Within DFT (r2SCAN), NaBa2AgO4 (space group P4/mmm) is found to have an Ag–O nearest-neighbor distance of 2.02 Å, a Na–O nearest-neighbor distance of 2.26 Å and a Ba–O nearest-neighbor distance of 2.82 Å. Within DFT (r2SCAN), cubic Cr$_4$SnS$_8$ (space group F$\bar{4}$3m) is found to have a Cr–S nearest-neighbor distance of 2.34 Å and a Sn–S nearest-neighbor distance of 2.42 Å. Within DFT (r2SCAN), Ba3Sn2Ge2 (space group Immm) is found to have a nearest-neighbour Ge–Ge distance of 2.56 Å, a Sn–Ge nearest-neighbor distance of 2.76 Å and a Ba–Ge nearest-neighbor distance of 3.51 Å. Within r2SCAN+rVV10, monoclinic YSc$_3$Te$_2$ (space group C2/m) is found to have a Sc–Te nearest-neighbor distance of 2.95 Å and an Y–Te nearest-neighbor distance of 3.07 Å. Within DFT (r2SCAN), trigonal ZrTiSnC (space group P$\bar{3}$m1) is found to have a Ti–C nearest-neighbor distance of 2.17 Å, a Zr–C nearest-neighbor distance of 2.28 Å and a Ti–Sn nearest-neighbor distance of 2.97 Å. monoclinic UTe2Cl2 (space group C2/m) was studied in r2SCAN+rVV10, where its U–Cl nearest-neighbor distance equals 2.71 Å and its nearest-neighbour Te–Te distance equals 2.72 Å. monoclinic Ba$_5$Si$_8$O$_{21}$ (space group C2/c) was studied in DFT (r2SCAN), where its Si–O nearest-neighbor distance equals 1.58 Å and its Ba–O nearest-neighbor distance equals 2.64 Å. Within r2SCAN+rVV10, rhombohedral InZr$_4$Te$_8$ (space group R$\bar{3}$m) is found to have a Zr–Te nearest-neighbor distance of 2.90 Å and an In–Te nearest-neighbor distance of 3.10 Å. Within DFT (r2SCAN), orthorhombic CuInHfSe$_3$ (space group Cmcm) is found to have a Cu–Se nearest-neighbor distance of 2.40 Å, a Hf–Se nearest-neighbor distance of 2.70 Å and an In–Se nearest-neighbor distance of 3.23 Å. Within r2SCAN+U, MgMn2(BO3)2 (space group R3) is found to have a B–O nearest-neighbor distance of 1.38 Å, a Mg–O nearest-neighbor distance of 2.03 Å and a Mn–O nearest-neighbor distance of 2.09 Å. Within DFT (r2SCAN), tetragonal Ni$_4$BP (space group P4/mmm) is found to have a Ni–B nearest-neighbor distance of 2.12 Å and a Ni–P nearest-neighbor distance of 2.22 Å. Ca6Cr2N6H (space group R-3) was studied in DFT (r2SCAN), where its Cr–N nearest-neighbor distance equals 1.80 Å, its Ca–N nearest-neighbor distance equals 2.46 Å and its Ca–H nearest-neighbor distance equals 2.64 Å.